First-principles data

r²SCAN gives Mn2Fe3Al3 in Immm an energy above the hull (EAH) of 63 meV/atom, an E$_{coh}$ per atom of 4.10 eV per atom, a N(E$_{F}$) of 0.48 per eV per atom, an unenhanced Sommerfeld coefficient γ of 9.12 mJ/(mol K²) and a density ρ of 5.66 g/cm³.

PBEsol+DMFT gives the NiFe$_{2}$Se$_{4}$ (001) surface in C2/m (film 5.2 angstroms in thickness) an electronic specific-heat coefficient γ of 23.044 mJ/(mol K²).

Experimentally, InF3 (R-3c) has a standard entropy of 110 J/(mol K) (298 K). r²SCAN gives indium fluoride (InF$_{3}$) in R$\bar{3}$c a phonon entropy S$_{ph}$(50 K) of 10.8 J/(mol K), a phonon entropy S$_{ph}$(100 K) of 33.6 J/(mol K), a phonon entropy S$_{ph}$(200 K) of 75.2 J/(mol K), a phonon entropy S$_{ph}$(298 K) of 106.8 J/(mol K), a phonon entropy S$_{ph}$(600 K) of 170.4 J/(mol K) and a phonon entropy S$_{ph}$(1000 K) of 220.0 J/(mol K).

r2SCAN+rVV10 gives CaGa$_{2}$Sb$_{2}$ in P6$_{3}$/mmc an energy above the hull (EAH) of 13 meV/atom, an E$_{coh}$ per atom of 3.32 eV per atom, a N(E$_{F}$) of 0.03 per eV per atom, an unenhanced Sommerfeld coefficient γ of 0.40 mJ/(mol K²), a density ρ of 5.11 g/cm³ and a ΔE$_{f}$ with SOC of -0.543 eV per atom.

r²SCAN gives tetragonal lutetium pyrogermanate (Lu2Ge2O7) a phonon entropy S$_{ph}$(50 K) of 15 J/(mol K), a phonon entropy S$_{ph}$(100 K) of 58 J/(mol K), a phonon entropy S$_{ph}$(200 K) of 147 J/(mol K), a phonon entropy S$_{ph}$(298 K) of 222 J/(mol K), a phonon entropy S$_{ph}$(600 K) of 383 J/(mol K) and a phonon entropy S$_{ph}$(1000 K) of 516 J/(mol K).

r²SCAN predicts that La$_{11}$Fe$_{4}$Ga$_{9}$ in Cmmm has an energy above the hull (EAH) of 185 meV/atom, an E$_{coh}$ per atom of 3.99 eV per atom, a N(E$_{F}$) of 0.75 per eV per atom, an unenhanced Sommerfeld coefficient γ of 42.5 mJ/(mol K²) and a density ρ of 6.68 g/cm³.

r2SCAN+U predicts that MgIn$_{2}$VF$_{6}$ in Fm$\bar{3}$m has a phonon entropy S$_{ph}$(50 K) of 48 J/(mol K), a phonon entropy S$_{ph}$(100 K) of 121 J/(mol K), a phonon entropy S$_{ph}$(200 K) of 240 J/(mol K), a phonon entropy S$_{ph}$(298 K) of 325 J/(mol K), a phonon entropy S$_{ph}$(600 K) of 490 J/(mol K) and a phonon entropy S$_{ph}$(1000 K) of 615 J/(mol K).

r²SCAN gives Hf$_{4}$Co$_{2}$Zn$_{5}$ in P2/m an energy above the hull (EAH) of 87 meV/atom, an E$_{coh}$ per atom of 4.07 eV per atom, a N(E$_{F}$) of 0.56 per eV per atom, an unenhanced Sommerfeld coefficient γ of 14.4 mJ/(mol K²), a density ρ of 10.55 g/cm³ and a ΔE$_{f}$ with SOC of -0.232 eV per atom.

r2SCAN+rVV10 gives Sn4Se3S in P2/c an energy above the hull (EAH) of 58 meV/atom, an E$_{coh}$ per atom of 3.56 eV per atom, a N(E$_{F}$) of 0.002 per eV per atom, an unenhanced Sommerfeld coefficient γ of 0.040 mJ/(mol K²), a density ρ of 5.88 g/cm³ and a ΔE$_{f}$ with SOC of -0.421 eV per atom.

r2SCAN+rVV10 predicts that Rb$_{2}$RhBr$_{2}$Cl$_{4}$ in I4/mmm has an energy above the hull (EAH) of 23 meV/atom, an E$_{coh}$ per atom of 3.15 eV per atom, a N(E$_{F}$) of 0.54 per eV per atom, an unenhanced Sommerfeld coefficient γ of 11.52 mJ/(mol K²) and a density ρ of 3.91 g/cm³.

r²SCAN predicts that La$_{2}$CuAg in P4/mmm has an energy above the hull (EAH) of 29 meV/atom, an E$_{coh}$ per atom of 3.84 eV per atom, a N(E$_{F}$) of 0.83 per eV per atom, an unenhanced Sommerfeld coefficient γ of 7.80 mJ/(mol K²) and a density ρ of 7.20 g/cm³.

r2SCAN+rVV10 gives La$_{4}$As$_{2}$PS in P2/m an energy above the hull (EAH) of 7 meV/atom, an E$_{coh}$ per atom of 5.73 eV per atom, a N(E$_{F}$) of 0.25 per eV per atom, an unenhanced Sommerfeld coefficient γ of 4.72 mJ/(mol K²) and a density ρ of 5.71 g/cm³.